{"compound": "ordered Ga0.5Al0.5P", "space_group": "P-4m2", "method": "r2SCAN", "remark": "signs depend on the cell's orientation", "ions' part of the Pockels coefficient (r13) [pm/V]": -0.45, "ions' part of the Pockels coefficient (r51) [pm/V]": -0.53}
{"compound": "thallium(I) orthovanadate", "space_group": "Imm2", "method": "r2SCAN", "remark": "signs depend on the cell's orientation", "ions' part of the Pockels coefficient (r23) [pm/V]": 2.17, "ions' part of the Pockels coefficient (r42) [pm/V]": -0.78, "ions' part of the Pockels coefficient (r33) [pm/V]": -1.13, "ions' part of the Pockels coefficient (r13) [pm/V]": 0.67, "ions' part of the Pockels coefficient (r51) [pm/V]": -0.96}